Simulation summary

rVV10 predicts that lawrencite (FeCl2) [R-3m] has a volume of the conventional unit cell (hexagonal axes, 9 atoms) of 189.0 Å³ and a volume per atom of 21.00 Å³. r2SCAN+rVV10 predicts that CaHfN2 [I41/amd] has a unit cell volume (Z = 4) of 204.4 Å³ and a volume per atom of 12.78 Å³. DFT-PBEsol predicts that Al2AsSb [P-4m2] has a unit-cell volume of 104.0 Å³ and a number of atoms in the cell of 4. r2SCAN+rVV10 gives SrMo2O4 [P4/mmm] a cell volume V of 257.0 Å³, a number of atoms in the cell of 21 and a volume per atom of 12.24 Å³. MACE-MPA-0 (machine-learned potential) predicts that InGaO3 [P6_1] has a unit-cell volume of 498.0 Å³ and a number of atoms in the cell of 30. DFT (LDA) gives InB2 [P6/mmm] a cell volume V (3 atoms) of 34.03 Å³. DFT-r2SCAN predicts that lithium cesium chromate (CsLiCrO4) [P2_1/c] has a volume of the conventional unit cell (28 atoms) of 490.3 Å³. DFT-HSE06 gives Cu3TaNbO8 [P1] (remark: not the ground state) a volume of the unit cell (13 atoms) of 151.4 Å³.